DFT results

| Compound | Symmetry | Theory | Result |
|---|---|---|---|
| CoFe3Sc2 | P63/mmc | DFT-r2SCAN | unscreened free-electron (Drude) plasma energy 2.90 eV; smallest principal value of unscreened ħω_p 2.83 eV; lowest plasmon energy 8.92 eV; −ε1/ε2 at 633 nm 0.26; solar absorptance αs (opaque) 40 %; visible transmittance T_vis at a film thickness of 10 nm 24 % |
| AlNb2Zr | Cmcm | DFT-r2SCAN | unscreened free-electron (Drude) plasma energy 4.50 eV; smallest principal value of unscreened ħω_p 2.98 eV; lowest plasmon energy 18.36 eV; −ε1/ε2 at 633 nm 0.21; solar absorptance αs (opaque) 37 %; visible transmittance T_vis at a film thickness of 10 nm 24 % |
| Sc3Pd4Sn | P4/mmm | DFT-r2SCAN | unscreened free-electron (Drude) plasma energy 4.57 eV; smallest principal value of unscreened ħω_p 3.98 eV; lowest plasmon energy 11.86 eV; −ε1/ε2 at 633 nm 0.42; solar absorptance αs (opaque) 43 %; visible transmittance T_vis at a film thickness of 10 nm 46 % |
| GeRu5Sc2Si2 | P4/mbm | DFT-r2SCAN | unscreened free-electron (Drude) plasma energy 3.45 eV; smallest principal value of unscreened ħω_p 2.68 eV; lowest plasmon energy 8.94 eV; solar absorptance αs (opaque) 53 %; visible transmittance T_vis at a film thickness of 10 nm 27 %; width of the hyperbolic region 0.00 eV |
| Rh2S3Sn | P-3m1 | DFT-r2SCAN | unscreened free-electron (Drude) plasma energy 1.61 eV; smallest principal value of unscreened ħω_p 1.54 eV; lowest plasmon energy 20.56 eV; solar absorptance αs (opaque) 50 %; visible transmittance T_vis at a film thickness of 10 nm 26 %; width of the hyperbolic region 0.00 eV |
| Fe2Ge | P-3m1 | DFT-r2SCAN | unscreened free-electron (Drude) plasma energy 5.27 eV; smallest principal value of unscreened ħω_p 4.58 eV; lowest plasmon energy 20.22 eV; −ε1/ε2 at 633 nm 0.05; solar absorptance αs (opaque) 39 %; visible transmittance T_vis at a film thickness of 10 nm 23 % |
| Ag5Zn | Cm | DFT-r2SCAN | unscreened free-electron (Drude) plasma energy 7.89 eV; smallest principal value of unscreened ħω_p 7.69 eV; −ε1/ε2 at 633 nm 3.2; solar absorptance αs (opaque) 12 %; visible transmittance T_vis at a film thickness of 10 nm 40 %; width of the hyperbolic region 0.00 eV |
| AuSe4Sn5 | I4/mmm | r²SCAN+rVV10 | unscreened free-electron (Drude) plasma energy 4.36 eV; smallest principal value of unscreened ħω_p 4.18 eV; lowest plasmon energy 15.46 eV; −ε1/ε2 at 633 nm 0.00; solar absorptance αs (opaque) 39 %; visible transmittance T_vis at a film thickness of 10 nm 14 % |
| Cu4Au3Ga2 | C2/m | DFT-r2SCAN | unscreened free-electron (Drude) plasma energy 6.84 eV; smallest principal value of unscreened ħω_p 6.31 eV; lowest plasmon energy 11.80 eV; −ε1/ε2 at 633 nm 1.1; solar absorptance αs (opaque) 25 %; visible transmittance T_vis at a film thickness of 10 nm 31 % |
| YbZn11 | I41/amd | DFT-r2SCAN | unscreened free-electron (Drude) plasma energy 3.90 eV; smallest principal value of unscreened ħω_p 3.51 eV; lowest plasmon energy 12.04 eV; −ε1/ε2 at 633 nm 0.19; solar absorptance αs (opaque) 30 %; visible transmittance T_vis at a film thickness of 10 nm 8 % |
| Hf2Pd | I4/mmm | DFT-r2SCAN | unscreened free-electron (Drude) plasma energy 4.75 eV; smallest principal value of unscreened ħω_p 4.59 eV; lowest plasmon energy 13.34 eV; −ε1/ε2 at 633 nm 0.13; solar absorptance αs (opaque) 42 %; visible transmittance T_vis at a film thickness of 10 nm 20 % |
| Y3CuIn3Ge2 | P-62m | DFT-r2SCAN | unscreened free-electron (Drude) plasma energy 3.39 eV; smallest principal value of unscreened ħω_p 3.32 eV; lowest plasmon energy 13.68 eV; solar absorptance αs (opaque) 44 %; visible transmittance T_vis at a film thickness of 10 nm 20 %; width of the hyperbolic region 0.00 eV |
| IrPdSi2 | Pmc21 | DFT-r2SCAN | unscreened free-electron (Drude) plasma energy 3.82 eV; smallest principal value of unscreened ħω_p 2.42 eV; lowest plasmon energy 20.34 eV; solar absorptance αs (opaque) 54 %; visible transmittance T_vis at a film thickness of 10 nm 30 %; width of the hyperbolic region 0.00 eV |
| Si5Sr3 | P-62m | DFT-r2SCAN | unscreened free-electron (Drude) plasma energy 2.48 eV; smallest principal value of unscreened ħω_p 2.39 eV; lowest plasmon energy 13.53 eV; solar absorptance αs (opaque) 58 %; visible transmittance T_vis at a film thickness of 10 nm 28 %; width of the hyperbolic region 0.00 eV |
| LaScPt2Al | I-4m2 | DFT-r2SCAN | unscreened free-electron (Drude) plasma energy 3.65 eV; smallest principal value of unscreened ħω_p 2.47 eV; lowest plasmon energy 13.15 eV; −ε1/ε2 at 633 nm 0.18; solar absorptance αs (opaque) 43 %; visible transmittance T_vis at a film thickness of 10 nm 36 % |
| AuCuNiZn | Pmmm | DFT-r2SCAN | unscreened free-electron (Drude) plasma energy 5.46 eV; smallest principal value of unscreened ħω_p 4.13 eV; −ε1/ε2 at 633 nm 0.22; solar absorptance αs (opaque) 34 %; visible transmittance T_vis at a film thickness of 10 nm 19 %; width of the hyperbolic region 0.00 eV |
| Hf3In2Se6 | C2/m | r²SCAN+rVV10 | unscreened free-electron (Drude) plasma energy 2.95 eV; smallest principal value of unscreened ħω_p 1.01 eV; lowest plasmon energy 1.23 eV; transparency bandwidth above the plasmon resonance 0.00 eV; solar absorptance αs (opaque) 64 %; visible transmittance T_vis at a film thickness of 10 nm 46 % |
| TeY2Zn | R-3m | r²SCAN+rVV10 | unscreened free-electron (Drude) plasma energy 3.40 eV; smallest principal value of unscreened ħω_p 2.80 eV; lowest plasmon energy 14.27 eV; −ε1/ε2 at 633 nm 0.08; solar absorptance αs (opaque) 55 %; visible transmittance T_vis at a film thickness of 10 nm 50 % |
| BPdRh2Y | P4/mmm | DFT-r2SCAN | unscreened free-electron (Drude) plasma energy 1.93 eV; smallest principal value of unscreened ħω_p 1.58 eV; lowest plasmon energy 13.59 eV; solar absorptance αs (opaque) 45 %; visible transmittance T_vis at a film thickness of 10 nm 14 %; width of the hyperbolic region 0.00 eV |
| Cu4Sc | I4/m | DFT-r2SCAN | unscreened free-electron (Drude) plasma energy 4.74 eV; smallest principal value of unscreened ħω_p 4.56 eV; lowest plasmon energy 12.88 eV; −ε1/ε2 at 633 nm 0.19; solar absorptance αs (opaque) 42 %; visible transmittance T_vis at a film thickness of 10 nm 21 % |
| Ag5Ca6Si | Cmmm | DFT-r2SCAN | unscreened free-electron (Drude) plasma energy 3.86 eV; smallest principal value of unscreened ħω_p 3.75 eV; lowest plasmon energy 10.90 eV; −ε1/ε2 at 633 nm 1.2; solar absorptance αs (opaque) 33 %; visible transmittance T_vis at a film thickness of 10 nm 50 % |
| Ca4Rh | Cmce | r²SCAN+rVV10 | unscreened free-electron (Drude) plasma energy 3.19 eV; smallest principal value of unscreened ħω_p 3.06 eV; lowest plasmon energy 9.45 eV; −ε1/ε2 at 633 nm 1.0; solar absorptance αs (opaque) 35 %; visible transmittance T_vis at a film thickness of 10 nm 54 % |
| Ba3LaO9Sb2 | P-3m1 | DFT-r2SCAN | unscreened free-electron (Drude) plasma energy 2.09 eV; smallest principal value of unscreened ħω_p 0.59 eV; lowest plasmon energy 1.18 eV; interband threshold energy Eib 1.99 eV; transparency bandwidth above the plasmon resonance 0.81 eV; solar absorptance αs (opaque) 80 % |
| Bi2Hf6Si | P-62m | DFT-r2SCAN | unscreened free-electron (Drude) plasma energy 2.03 eV; lowest plasmon energy 17.48 eV; solar absorptance αs (opaque) 46 %; visible transmittance T_vis at a film thickness of 10 nm 18 %; width of the hyperbolic region 0.00 eV; average interband contribution to Im(ε) in the 800–2500 nm range 31 |
| Al4NdNi | Cmcm | DFT-r2SCAN | unscreened free-electron (Drude) plasma energy 4.15 eV; smallest principal value of unscreened ħω_p 3.14 eV; lowest plasmon energy 15.24 eV; solar absorptance αs (opaque) 40 %; visible transmittance T_vis at a film thickness of 10 nm 19 %; width of the hyperbolic region 0.00 eV |
| Ag2Ga5 | R-3m | DFT-r2SCAN | unscreened free-electron (Drude) plasma energy 8.41 eV; smallest principal value of unscreened ħω_p 7.15 eV; lowest plasmon energy 12.34 eV; −ε1/ε2 at 633 nm 1.6; solar absorptance αs (opaque) 13 %; visible transmittance T_vis at a film thickness of 10 nm 12 % |
| La4NiB14 | P4/mnc | DFT-r2SCAN | unscreened free-electron (Drude) plasma energy 2.20 eV; smallest principal value of unscreened ħω_p 1.97 eV; lowest plasmon energy 15.76 eV; solar absorptance αs (opaque) 52 %; visible transmittance T_vis at a film thickness of 10 nm 41 %; width of the hyperbolic region 0.00 eV |
| LaSnTe | I4/mmm | r²SCAN+rVV10 | unscreened free-electron (Drude) plasma energy 4.34 eV; smallest principal value of unscreened ħω_p 1.57 eV; lowest plasmon energy 14.60 eV; solar absorptance αs (opaque) 53 %; visible transmittance T_vis at a film thickness of 10 nm 54 %; width of the hyperbolic region 0.21 eV |
| La4Pd3Sb8 | P-4m2 | r²SCAN+rVV10 | unscreened free-electron (Drude) plasma energy 3.42 eV; smallest principal value of unscreened ħω_p 1.07 eV; lowest plasmon energy 13.82 eV; −ε1/ε2 at 633 nm 0.20; solar absorptance αs (opaque) 43 %; visible transmittance T_vis at a film thickness of 10 nm 42 % |
| InZn7 | Fm-3m | DFT-r2SCAN | unscreened free-electron (Drude) plasma energy 11.81 eV; lowest plasmon energy 11.87 eV; −ε1/ε2 at 633 nm 8.0; solar absorptance αs (opaque) 8 %; visible transmittance T_vis at a film thickness of 10 nm 24 %; average interband contribution to Im(ε) in the 800–2500 nm range 7.9 |
| Ag6Al5Zn | C2/m | DFT-r2SCAN | unscreened free-electron (Drude) plasma energy 7.28 eV; smallest principal value of unscreened ħω_p 6.75 eV; lowest plasmon energy 9.82 eV; −ε1/ε2 at 633 nm 0.88; solar absorptance αs (opaque) 22 %; visible transmittance T_vis at a film thickness of 10 nm 21 % |
| Al4BaZn2 | Cmmm | DFT-r2SCAN | unscreened free-electron (Drude) plasma energy 5.87 eV; smallest principal value of unscreened ħω_p 3.90 eV; lowest plasmon energy 12.09 eV; −ε1/ε2 at 633 nm 0.75; solar absorptance αs (opaque) 28 %; visible transmittance T_vis at a film thickness of 10 nm 18 % |